Calculated properties

r²SCAN gives V3SnGe4 (P-43m, cubic) a unit-cell volume of 194.0 Å³ and a number of formula units Z of 1.
r²SCAN predicts that Ta4HgMg7O18 (P3, trigonal) has a unit-cell volume of 334.5 Å³ and a number of formula units Z of 1.
r²SCAN predicts that Zn2Mg2SrBaN4 (Amm2, orthorhombic) has a unit-cell volume of 350.5 Å³ and a number of atoms in the cell of 20.
r2SCAN-L predicts that TiMo4Cu (F-43m) has a unit-cell volume (Z = 4) of 395.9 Å³.
MEAM (force field) predicts that Ni7Fe2Mn5 (P4/mmm, tetragonal) has a unit-cell volume of 163.7 Å³, a number of formula units Z of 1 and a volume per atom of 11.69 Å³.
r2SCAN+U gives PuNpRb2O6 (Fm-3m, cubic) a unit-cell volume of 644.8 Å³, a number of atoms in the cell of 40 and a volume per atom of 16.12 Å³.
MACE-MPA-0 (machine-learned potential) gives Pt4SiGe (P-6m2, hexagonal) a unit-cell volume of 91.78 Å³ and a number of formula units Z of 1.
vdW-DF3-opt1 gives Na2LiBi (P63/mmc) a unit-cell volume of 213.8 Å³ and a number of formula units Z of 2.
GGA-PBEsol predicts that Zn3Hf (Fm-3m, cubic) has a unit-cell volume of 247.3 Å³ and a number of atoms in the cell of 16.
r²SCAN gives ZnPbO2 (P63mc, hexagonal) a unit-cell volume (24 atoms) of 430.3 Å³.
GGA-PBE predicts that Sr3As4 (Fdd2, orthorhombic) has a unit-cell volume of 1655 Å³ and a number of atoms in the cell of 56.
r²SCAN predicts that cubic cesium lead bromide (Pm-3m, cubic) has a unit-cell volume (Z = 1) of 210.1 Å³.
r2SCAN+D3(BJ)-ATM predicts that alpha-Sr2VO4 (I4/mmm) has a unit-cell volume (14 atoms) of 181.5 Å³.
HSE predicts that AuTi5 (Cmmm, orthorhombic) has a unit-cell volume (Z = 2) of 203.0 Å³.
GGA-PBEsol gives K3LuBr6 (R3) a unit-cell volume (hexagonal axes) of 1095 Å³, a number of atoms in the cell of 30 and a volume per atom of 36.51 Å³.
r²SCAN gives Pd8Fe2Hf (C2/m, monoclinic) a unit-cell volume (22 atoms) of 328.9 Å³.
DFT-LDA gives BaSrTi2O6 (P4/mmm) a unit-cell volume (10 atoms) of 118.1 Å³.
GGA-PBEsol predicts that ZnMnF2Cl2 (Cmmm, orthorhombic) has a unit-cell volume of 190.5 Å³, a number of atoms in the cell of 12 and a volume per atom of 15.88 Å³.
GGA-PBE gives PdCo2Mn (P4mm, tetragonal) a unit-cell volume of 51.45 Å³ and a number of atoms in the cell of 4.
GGA-PBE predicts that LiAgF6 (Fm-3m) has a unit-cell volume (Z = 4) of 505.9 Å³.
r2SCAN+U predicts that TlFeO4C (P21212, orthorhombic) has a unit-cell volume of 356.4 Å³ and a number of atoms in the cell of 28.
r²SCAN predicts that BiNiMg (P4/nmm, tetragonal) has a unit-cell volume (6 atoms) of 118.0 Å³.
MS0 predicts that BaWO3 (Pm-3m) has a unit-cell volume (5 atoms) of 66.38 Å³.
SevenNet-l3i5 (machine-learned potential) predicts that In3AlO6 (R3) has a unit-cell volume (hexagonal axes, 30 atoms) of 358.5 Å³.